Computed values

* LaPd$_2$Ge$_3$ [I4/mmm]: r2SCAN meta-GGA average Bader charge of La 1.58 e, average Bader charge of Pd -0.71 e, average Bader charge of Ge -0.05 e
* TaPdPt6 [P4/mmm]: r2SCAN meta-GGA average Bader charge of Ta 1.89 e, average Bader charge of Pd 0.10 e, average Bader charge of Pt -0.33 e
* Ca2CuIrO6 [C2/m]: r²SCAN+U average Bader charge of Ca 1.62 e, average Bader charge of Cu 1.26 e, average Bader charge of Ir 2.25 e, average Bader charge of O -1.12 e
* La5PtGa2 [Pbam]: r2SCAN meta-GGA average Bader charge of La 1.13 e, average Bader charge of Pt -2.17 e, average Bader charge of Ga -1.75 e
* K$_2$TiOS$_2$ [C2/c]: r2SCAN meta-GGA average Bader charge of K 0.83 e, average Bader charge of Ti 1.96 e, average Bader charge of O -1.14 e, average Bader charge of S -1.24 e
* C$_{11}$H$_8$Cl$_2$CuN$_2$O [P$\bar{1}$]: r²SCAN+rVV10 average Bader charge of N -1.31 e, average Bader charge of H 0.11 e, average Bader charge of Cu 1.06 e, average Bader charge of C 0.28 e, average Bader charge of O -1.17 e, average Bader charge of Cl -0.63 e
* RhGeTe4 [Cmc21]: r²SCAN+rVV10 average Bader charge of Rh -0.27 e, average Bader charge of Ge 0.43 e, average Bader charge of Te -0.04 e
* CaY$_2$Au$_6$ [P6/mmm]: r2SCAN meta-GGA average Bader charge of Ca 1.46 e, average Bader charge of Y 1.83 e, average Bader charge of Au -0.85 e
* Ta$_2$NbGe [Cmcm]: r2SCAN meta-GGA average Bader charge of Ta 0.39 e, average Bader charge of Nb 0.67 e, average Bader charge of Ge -1.45 e
* BiZn$_2$O$_2$(PO$_4$) [Pnma]: r2SCAN meta-GGA average Bader charge of Bi 1.93 e, average Bader charge of Zn 1.41 e, average Bader charge of P 3.87 e, average Bader charge of O -1.44 e
* CdCl$_2$ [R$\bar{3}$m]: r²SCAN+rVV10 average Bader charge of Cd 1.21 e, average Bader charge of Cl -0.61 e
* PdGa$_3$ [Pnma]: r2SCAN meta-GGA average Bader charge of Pd -0.83 e, average Bader charge of Ga 0.28 e